Calculated properties

Crystal; Symmetry; System; Method; Remark; Result
ScSnNbO6; #102; electrons; r²SCAN + spin-orbit coupling; -; "S (600 K, doping 1e+18 cm⁻³) -628 μV K⁻¹; S (600 K, doping 1e+19 cm⁻³) -430 μV K⁻¹; S (600 K, doping 1e+20 cm⁻³) -239 μV K⁻¹; S (600 K, doping 1e+21 cm⁻³) -91 μV K⁻¹"
La6RhGe2S14; #1; -; HSE06; -; max abs(m) in Rh atomic spheres 0.68 μ_B
Sr2MnAlS5; #1; -; r²SCAN; -; atomic volume 22 A^3/atom
HfNiCu; #107; -; r²SCAN; -; "interband ε2 at 0.5 eV 2.9; interband ε2 at 0.75 eV 13; interband ε2 at 1 eV 20; interband ε2 at 1.25 eV 12; interband ε2 at 1.5 eV 8.6; interband ε2 at 2 eV 14"
Fe6Si; R-3m; spins ferromagnetic; r²SCAN; -; calculated band gap 0.0 eV
Sr2Fe(PO4)3; #15; -; r²SCAN+U; -; "strontium electric field gradient (Vzz) -4.62 ×10²¹ V/m²; ηQ(Sr) 0.54; Sr quadrupolar coupling constant CQ (absolute value) 34.1 MHz; frequency of the uppermost Sr NQR line 5.54 MHz; iron electric field gradient (Vzz) 7.72 ×10²¹ V/m²; ηQ(Fe) 0.34"
NiGeO3; #148; temperature: 300, grain: 20; r²SCAN+U; without scattering by spins; "maximum directional κL at 300 K from the r2SCAN+U phonon Boltzmann transport equation 18.87 W/m-K; average κL at 300 K without isotope scattering (r2SCAN+U, phonon BTE) 18.49 W/m-K; κph,a (300 K, r2SCAN+U BTE) 18.87 W/m-K; r2SCAN+U phonon thermal conductivity in the b direction at 300 K from the Boltzmann transport equation 18.87 W/m-K; phonon thermal conductivity in the c direction at 300 K from the BTE with r2SCAN+U force constants 16.44 W/m-K"
CoWO3(SeO4); P21; -; r²SCAN+U+rVV10; -; atomic volume 13 A^3/atom